Simulation summary

r²SCAN run on AlZn3La6 [P21/m, No. 11] finished: energy above hull = 33 meV/atom, cohesive energy = 3.43 eV/atom, states at Fermi level = 0.84 per eV per atom, unenhanced Sommerfeld coefficient = 19.7 mJ/(mol K²), density = 6.18 g/cm³
r²SCAN run on Y2Sr2Ge2O [I4/mmm, No. 139] finished: energy above hull = 0.0 meV/atom, cohesive energy = 4.77 eV/atom, states at Fermi level = 0.09 per eV per atom, unenhanced Sommerfeld coefficient = 1.40 mJ/(mol K²), density = 4.79 g/cm³
r²SCAN run on ZnPtLaCa [Amm2, No. 38] finished: energy above hull = 16 meV/atom, cohesive energy = 4.06 eV/atom, states at Fermi level = 0.55 per eV per atom, unenhanced Sommerfeld coefficient = 5.16 mJ/(mol K²), density = 7.20 g/cm³, formation energy with spin-orbit coupling = -0.748 eV/atom
r²SCAN run on SrAg5Ga7 [Imm2] finished: energy above hull = 79 meV/atom, cohesive energy = 2.88 eV/atom, states at Fermi level = 0.27 per eV per atom, unenhanced Sommerfeld coefficient = 8.2 mJ/(mol K²), density = 7.66 g/cm³
r²SCAN run on Ta3ZnN [Cmcm] finished: energy above hull = 80 meV/atom, cohesive energy = 6.65 eV/atom, states at Fermi level = 0.34 per eV per atom, unenhanced Sommerfeld coefficient = 4.00 mJ/(mol K²), density = 14.6 g/cm³, formation energy with spin-orbit coupling = -0.631 eV/atom
r²SCAN run on Bi2GaPd8 [C2/m, No. 12] finished: energy above hull = 41 meV/atom, cohesive energy = 3.96 eV/atom, states at Fermi level = 0.35 per eV per atom, unenhanced Sommerfeld coefficient = 9.2 mJ/(mol K²), density = 11.92 g/cm³, formation energy with spin-orbit coupling = -0.272 eV/atom
r²SCAN run on AlGa10ZnHf4 [P4mm, No. 99] finished: energy above hull = 24 meV/atom, cohesive energy = 4.08 eV/atom, states at Fermi level = 0.21 per eV per atom, unenhanced Sommerfeld coefficient = 8.2 mJ/(mol K²), density = 9.39 g/cm³, formation energy with spin-orbit coupling = -0.397 eV/atom
r²SCAN run on SrCu2InS4 [I-42m] finished: energy above hull = 80 meV/atom, cohesive energy = 3.91 eV/atom, states at Fermi level = 0.44 per eV per atom, unenhanced Sommerfeld coefficient = 8.40 mJ/(mol K²), density = 4.54 g/cm³